In₃AsSb₂ (P3̄m1) by DFT-PBEsol -> density of states within about 0.4 eV of the Fermi level 0.526 states/eV per atom
Hf₄FeZn₃ (P4/mmm), magnetic moments reversed on every other (110) plane by DFT-PBEsol -> density of states within about 0.4 eV of the Fermi level 0.614 states/eV per atom, largest spin moment on one atom 0.001 μB, energy relative to the ferromagnetic start 57.06 meV per Fe atom
Y₃Cu₄Ge₄ (Immm), uniaxial strain ∥ [001]: +3%, transverse dimensions constant by DFT-r2SCAN (remark: doubtful: the average over energy may be far from the value at the Fermi level itself, and can even change the other way) -> density of states within about 0.4 eV of the Fermi level 0.212 states/eV per atom
Y₃Ge₄ (Cmcm) by SG4 -> density of states within about 0.4 eV of the Fermi level 0.342 states/eV per atom
Zr₃S₃Se₂Te (P3m1), P(Se) defect (site 2 of 2), dopant: P, 7.14% by HSE06+D3(BJ) -> density of states within about 0.4 eV of the Fermi level 0.105 states/eV per atom
MgSc₂Sn (P4/mmm), neutral Sc(Sn) defect, supercell size: 32 atoms by DFT (LDA) -> density of states within about 0.4 eV of the Fermi level 1.040 states/eV per atom
TaW₂S₄Se₂ (Cm) by HSE06+D3(BJ) -> density of states within about 0.4 eV of the Fermi level 0.217 states/eV per atom
HfTaSe₃Te (Pm) by MS-B86bl -> density of states within about 0.4 eV of the Fermi level 0.425 states/eV per atom